The (11-3) surface of Y3Rh2Sb3 [P21/m] was studied in r2SCAN, where its surface energy γ equals 0.90 J m-2.

inverse perovskite OSnSr₃ was studied in r2SCAN+rVV10, where its compression modulus equals 51 GPa.

Interstitial P in chalcopyrite CdGeP2 [I-42d] was studied in r2SCAN with HSE06 band edges, where its 0–0 transition energy for electron capture starting from charge state +1 equals 0.85 eV and its structural relaxation energy after a defect of charge +1 captures an electron equals 0.81 eV.

Within r2SCAN+rVV10, tetragonal tin(100)/orthorhombic cobalt monoboride (210) is found to have an ideal work of separation of 1.99 J m-2, a shortest nearest-neighbour distance across the interface of 2.44 Å and a work function difference (film minus the substrate) of -1.27 eV.

orthorhombic F₅KMgTl₂ [Immm, No. 71] was studied in r2SCAN, where its K 3p orbital occupancy per atom equals 6.0, its K 3p-band center vs. VBM (occupied states) equals -11.00 eV, its Tl 6s orbital occupancy per atom equals 1.8, its Tl 6s-band center vs. VBM (occupied states) equals -2.25 eV, its Tl 6p orbital occupancy per atom equals 0.5 and its Tl 6p-band center vs. VBM (occupied states) equals -2.79 eV.

Within r2SCAN, monoclinic Bi₂F₈Zn [C2/m, No. 12] is found to have an energy above the hull (EAH) of 25 meV atom⁻¹, an E_coh of 3.77 eV atom⁻¹, a density of 6.64 g/cm³ and a formation energy per atom including spin-orbit coupling of -2.472 eV atom⁻¹.

CB electrons in triclinic C₄H₅ON₂I [P-1, No. 2] was studied in r2SCAN + SOC, where its peak thermoelectric power factor per relaxation time at 300 K equals 16 ×10¹⁰ W/(m K² s), its peak thermoelectric power factor per relaxation time at 600 K equals 26 ×10¹⁰ W/(m K² s) and its peak thermoelectric power factor per relaxation time at 900 K equals 33 ×10¹⁰ W/(m K² s).

Within HSE06, WIr2In [P4/mmm] is found to have a density of electronic states g(E) within roughly 0.2 eV on either side of the Fermi level of 0.377 states/eV per atom, an average electron speed at the Fermi level of 8.095 10⁵ m/s, an isotropic shear modulus μ (Hill approximation) of 124.0 GPa, a Young's modulus (Voigt–Reuss–Hill average) of 320.3 GPa, a stiffness matrix element C11 of 509.0 GPa and a stiffness matrix element C12 of 116.6 GPa.

orthorhombic CuFePd₃ (100) [Cmcm, No. 63] (7.8 Å thin film) was studied in r2SCAN, where its calculated bandgap equals 0.00 eV.

monoclinic CuO₅SrTe [C2/c, No. 15] was studied in r2SCAN (remark: has imaginary modes; without LO-TO splitting), where its highest Γ-point phonon frequency equals 771 cm-1.

orthorhombic CGaTi₃ [Cmcm, No. 63] (-1.6% strain applied along the [001] axis) was studied in r2SCAN, where its atomic volume equals 13.9 Å³ per atom.

Within rigid-ion Morse (force field), cubic BaO₄Sr₃ [Pm-3m, No. 221] ((001) biaxial strain, ε = -2%) (remark: without LO-TO splitting) is found to have a highest Γ-point phonon frequency of 481 cm-1.